Computed values

As2CaFe2 in No. 139
functional: r²SCAN
unit cell volume (Z = 2): 185.8 Å³

cubic perovskite BaO3Ti
functional: CHGNet 0.3.0 (machine-learned potential)
unit cell volume (Z = 1): 65.75 Å³

ilmenite O3SnZn
functional: MACE-MPA-0 (machine-learned potential)
unit cell volume (hexagonal axes, 30 atoms): 356.7 Å³

ORaTeZn in No. 63
functional: r²SCAN
unit cell volume: 398.6 Å³
number of formula units Z: 4

O6PbSnTe in No. 163
functional: r²SCAN
unit cell volume (Z = 2): 266.0 Å³

SrYScTe4 in P2/m
functional: HSE06
unit cell volume (Z = 1): 243.2 Å³

Ac2BiK3O6 in No. 12
functional: r²SCAN
unit cell volume (24 atoms): 459.6 Å³

TaAu4 in C2/m
functional: HSE06
unit cell volume (Z = 2): 172.5 Å³

monoclinic O2W in No. 14
functional: revPBE
unit cell volume: 137.6 Å³
number of formula units Z: 4
volume per atom: 11.47 Å³

Ca2FeO6Ti in No. 2
functional: r²SCAN
unit cell volume: 218.8 Å³
number of atoms in the cell: 20
volume per atom: 10.94 Å³

NH4LiSO4 in Pna21
functional: r²SCAN
unit cell volume: 418.9 Å³
number of atoms in the cell: 44
volume per atom: 9.520 Å³

InN in F-43m
functional: LDA
unit cell volume: 119.6 Å³
number of formula units Z: 4
volume per atom: 14.95 Å³

Cs2KO5Pu in No. 71
functional: r2SCAN+U
unit cell volume: 374.4 Å³
number of formula units Z: 2

Ga9Rh2Sc3 in No. 71
functional: r²SCAN
unit cell volume: 458.1 Å³
number of formula units Z: 2

CaPt2Sb2Th in No. 115
functional: optB86b-vdW
unit cell volume (6 atoms): 152.0 Å³

CoGe2RuY in No. 119
functional: PBEsol
unit cell volume: 163.7 Å³
number of formula units Z: 2
volume per atom: 16.37 Å³